* PbSn2S3 (Immm): SevenNet-0 (machine-learned potential) conventional cell volume 308.1 Å³, number of formula units Z 2